First-principles data

Within HSEsol, tetragonal SrYAg$_2$ (space group P4/mmm, tetragonal) (remark: doubtful: the average over energy may be far from the value at the Fermi level itself, and can even change the other way) is found to have an electronic DOS in a window of about ±0.2 eV centered on the Fermi energy of 0.663 states/eV per atom.